First-principles data

Formula & Symmetry & System & Functional & Result \\
\hline
stannite-type SnZnCu$_{2}$S$_{4}$ & - & - & PET-OMat-S (machine-learned potential) & minimum optical phonon frequency ω$_{min}$ at the Γ point (imaginary modes negative) 73.21 cm⁻¹ \\
MoCu$_{3}$Se$_{4}$ & P$\bar{4}$3m, #215 & double counting: fixed, kelvin: 600 & PBEsol+DMFT at 600 K with a fixed double counting, paramagnetic & gap in the paramagnetic DMFT spectral function 0.0 eV; DMFT mass enhancement 1.34; coefficient of the T-linear electronic heat capacity per formula unit in DMFT 24.5 mJ/(mol K²); maximum single-axis long-lived local moment of the paramagnetic phase from DMFT 0.60 μ_B; largest instantaneous local magnetic moment along one axis from DMFT 1.84 μ_B \\